With r2SCAN+rVV10, we obtain for ordered Mg0.5Cd0.5Se (space group Pc) an electron mass in a direction 18° away from the perpendicular to the b–c plane of 0.16 m_e, an electron effective mass along b of 0.17 m_e and an electron effective mass at 18° from the c axis of 0.19 m_e. Calculations on LiZnPdF6 (space group P4_2nm) with r²SCAN yield a net spin moment of 0.11 Bohr magnetons per atom. With r2SCAN with HSE06's shift, we obtain for a-As23Sb20Se57 (remark: a learned potential made the glass; this method failed a lab check: Tauc gap, between like materials) a calculated optical band gap E_g from the Tauc plot of 1.403 eV. Calculations on Nb14RuPd (space group Cmmm) with r²SCAN yield a perceptual lightness L* of 84, an a* of 0.00, a b* of 5 and a metric chroma C*_ab of 5. Calculations on O(P) in MgBeSi2P4 (space group I-4) (at the allowed chemical potentials that minimize its formation energy) with r2SCAN with HSE06 band edges yield a defect formation energy E^f for a mid-gap Fermi level of 1.91 eV. With r2SCAN+rVV10, we obtain for GaAlSe2 (space group C2/c) a Ga 4s electron count per atom (filled states) of 1.9, a band center ε_4s − E_VBM of occupied Ga states of -3.79 eV, a Ga 4p electron count per atom (filled states) of 1.0, an Al 3p electron count per atom (filled states) of 1.7, a Se 4p electron count per atom (filled states) of 4.6 and a band center ε_4p − E_VBM of occupied Se states of -2.97 eV. With r2SCAN+rVV10, we obtain for amorphous 73.4HfO2-26.6Al2O3 (mol%) (remark: a learned potential made the glass) a mass density ρ_m of 7.51 g/cm³. Calculations on hole transport in Ag2Sc2ZrS6 (space group P-31m) with HSE06 with spin–orbit coupling yield a peak relaxation-time-normalized power factor at 300 K of 33 ×10¹⁰ W/(m K² s), a peak relaxation-time-normalized power factor at 600 K of 65 ×10¹⁰ W/(m K² s) and a peak relaxation-time-normalized power factor at 900 K of 91 ×10¹⁰ W/(m K² s). Calculations on NaMnZr2F11 (space group C2/m) with r2SCAN+U yield an average Na Bader charge of 0.92 e, an average Mn Bader charge of 1.70 e, an average Zr Bader charge of 2.90 e and an average F Bader charge of -0.77 e. With r²SCAN, we obtain for Ca2NiSn2 (space group Pmmn) an elastic stiffness constant C11 of 107 GPa, an elastic stiffness constant C12 of 46.2 GPa, an elastic stiffness constant C13 of 31.0 GPa, an elastic stiffness constant C22 of 88.2 GPa, an elastic stiffness constant C23 of 29.1 GPa and an elastic stiffness constant C33 of 99.4 GPa. Calculations on NaTl4In5Se10(100) (space group I4/mcm) with r2SCAN+rVV10 yield a surface energy σ of 0.33 J/m2. Calculations on NiRh2Se4 (space group C2/m) with PBEsol+DMFT at 600 K with a fixed double counting, paramagnetic yield a calculated paramagnetic-phase band gap from dynamical mean-field theory of 0.0 eV, a correlation-induced mass enhancement calculated with DMFT of 1.60, a linear specific-heat coefficient γ (DMFT, per f.u.) of 16.2 mJ/(mol K²), a highest DMFT-calculated instantaneous local moment along the quantization axis of 1.20 μ_B and a maximum persistent local moment μ_loc (one Cartesian component, paramagnetic DMFT) of 0.39 μ_B. Calculations on Sc4B3C4 (space group Cmmm) with r²SCAN yield a reflection dip wavelength λ_dip of 460 nm and a reflectance R(λ_dip) of 30 %. Calculations on Bi4MnSe7 (space group Cm) with r2SCAN+rVV10 shifted to the HSE06 gap yield a static refractive index n(0) of 3.82, an electronic dielectric constant of 14.6, an index of refraction at 589 nm of 5.06, a static electronic birefringence of 0.421, a 589 nm birefringence of 0.866 and a direct-transition absorption onset at α = 1 × 10⁴ cm⁻¹ of 1.50 eV. Calculations on L12 PtNi3 (biaxial ε_∥ = +1%, (001) plane) with GGA-PBEsol yield an atomic volume of 11.8 A^3/atom. Calculations on Na2S4O6·2H2O (space group C2) with r²SCAN yield a Na-projected mean phonon frequency of 184 cm^-1, a H-projected mean phonon frequency of 1675 cm^-1, a S-projected mean phonon frequency of 444 cm^-1 and an O-projected mean phonon frequency of 448 cm^-1. With r²SCAN, we obtain for SrPb2OsO6 (space group P2_1/c) a free-carrier plasma frequency of 1.20 eV, a √⟨v_F²⟩ of 1.89 ×10⁵ m/s, a resistivity–mean free path product (ρλ) of 69.9 ×10⁻¹⁶ Ω m², a plasma frequency along the direction where it is lowest of 1.02 eV, a max. plasma freq. of 1.35 eV and a resistivity × MFP along the best axis of 59.5 ×10⁻¹⁶ Ω m². Calculations on MnOF (space group C2/m) (temp. 300 K) with r2SCAN+U yield an a-axis lattice thermal conductivity of 5.4 W/m-K, a lattice contribution to the b-axis thermal conductivity of 19 W/m-K and a κ_L,c of 23 W/m-K. Calculations on CoNi3 (space group I4/mmm) with r²SCAN yield a Co-site V_zz of -2.20 ×10²¹ V/m², a Co-site field-gradient asymmetry parameter of 0.00, a magnitude of the Co quadrupole coupling constant of 22.3 MHz and a highest NQR transition frequency for Co of 4.78 MHz. Calculations on V(Se) in TeSe (space group P1) (Wyckoff position 1a at (0.5, 0.23, 0.68), chemical potentials most favourable to the defect) with r2SCAN+rVV10 with HSE06 band edges (remark: further charges may be stable) yield a formation energy E_f of the defect with charge +2 for a Fermi level at the top of the valence band of 0.51 eV, a formation energy E_f of the defect with charge +1 for a Fermi level at the top of the valence band of 0.83 eV, a formation energy E_f of the defect with charge 0 for a Fermi level at the top of the valence band of 1.13 eV, a formation energy E_f of the defect with charge -1 for a Fermi level at the top of the valence band of 1.53 eV and a formation energy E_f of the defect with charge -2 for a Fermi level at the top of the valence band of 2.12 eV. Calculations on CaPd2As2 (space group I4/mmm) with r²SCAN yield a magnitude of the As quadrupole coupling constant of 89.9 MHz and a highest NQR transition frequency for As of 45.0 MHz. With r²SCAN, we obtain for SrNi2Zn2 (space group Fddd) a perceptual lightness L* of 80, an a* of 0.00, a b* of 2 and a metric chroma C*_ab of 2. Calculations on YZr2In (space group Cmcm) with r²SCAN yield a free-carrier plasma frequency of 2.77 eV, a √⟨v_F²⟩ of 3.26 ×10⁵ m/s, a resistivity–mean free path product (ρλ) of 22.6 ×10⁻¹⁶ Ω m², a plasma frequency along the direction where it is lowest of 1.51 eV, a max. plasma freq. of 3.58 eV and a resistivity × MFP along the best axis of 14.3 ×10⁻¹⁶ Ω m². With r2SCAN+rVV10, we obtain for KLi2LaBr6 (space group R3) an E above hull of 65 meV atom⁻¹, an E_coh of 3.69 eV atom⁻¹ and a crystallographic density D_x of 3.79 g/cm³. Calculations on Cu2Fe3Nb(PO4)6 (space group P1) with r2SCAN+U yield an elastic stiffness constant C45 of 7.9 GPa, an elastic stiffness constant C46 of -1.5 GPa and an elastic stiffness constant C56 of 4.7 GPa. With evGW@r2SCAN, we obtain for La4Y3AlO12 (space group P-1) a calculated smallest direct gap of 8.130 eV. With r²SCAN, we obtain for NaMgAs (space group P4/nmm) a Na-projected mean phonon frequency of 123 cm^-1, a Mg-projected mean phonon frequency of 248 cm^-1 and an As-projected mean phonon frequency of 137 cm^-1. With r2SCAN+rVV10, we obtain for Cs2MnZnF6 (space group Fm-3m) a maximum local spin moment of 4.461 μ_B. With r2SCAN with HSE06 band edges, we obtain for a Zr3Co gate electrode on amorphous Al2O3 (remark: a learned potential made the glass; doubtful) a hole injection barrier of 4.714 eV. Calculations on GaRuO4 (space group P2_1/c) with r²SCAN yield a crystallographic density D_x of 6.29 g/cm³, an energy relative to competing phases of 5 meV atom⁻¹ and an E_coh of 4.88 eV atom⁻¹. Calculations on ZnInGaSnO6 (space group R3) (temperature: 300, bands: hse06, carriers: electrons, doping: 19) with AMSET (r2SCAN's bands fitted to HSE06's, with spin-orbit coupling) yield an electron mobility at 300 K (AMSET) of 286 cm²/(V s), an electron mobility μ_e at 300 K along the second-highest-mobility axis (AMSET) of 288 cm²/(V s), a Fröhlich scattering fraction for electrons in the impurity-free crystal at 300 K of 95 %, an electron POP scattering rate at 300 K (undoped crystal) of 25.0 per ps, an AMSET carrier mobility at an n-type doping level of 10¹⁹ cm⁻³ and T = 300 K of 204 cm²/(V s) and an AMSET n-type conductivity at 300 K for n = 10¹⁹ cm⁻³ of 326 S/cm. With HSE, we obtain for HfZr2Cr2N5(100) (space group C2/m) (slab thickness = 10.4 Å) an electronic DOS in a window of about ±0.2 eV centered on the Fermi energy of 0.119 states/eV per atom and an electron spin polarization in an energy window around E_F of -30.50 %.